InF3 (R-3c): calculated and measured properties

Formation energy: calculated: HSE06+D3 -2.649 eV/atom; PBE -2.492 eV/atom; rev-vdW-DF2 -2.569 eV/atom; r2SCANh -2.842 eV/atom; HSE06 -2.659 eV/atom; r2SCAN+D4 -2.824 eV/atom; optB86b-vdW -2.589 eV/atom; LDA -2.677 eV/atom; revPBE+D3 -2.431 eV/atom; r2SCAN+U -2.82 eV/atom; BEEF-vdW -2.618 eV/atom; PET-OMATPES (a learned potential that was trained on r2SCAN), at its own relaxed structure and not DFT's -2.787 eV/atom; r²SCAN -2.804 eV/atom; vdW-DF2 -2.658 eV/atom | lab: -1189.9 kJ/mol, or -3.0831 eV/atom (formation enthalpy, 298 K); -1189 kJ/mol, or -3.081 eV/atom (formation enthalpy)
Entropy at 300 K: calculated: PBEsol 109.7 J/(K mol InF3); PET-OMAD-S (machine-learned potential) 110.4 J/(K mol InF3) | lab: 110 J/(mol K) (standard entropy, 298 K)
Heat capacity at 300 K: calculated: PET-OMAD-S (machine-learned potential) 87.52 J/(K mol InF3); PBEsol 86.68 J/(K mol InF3) | lab: 92 J/(mol K) (heat capacity, 298 K)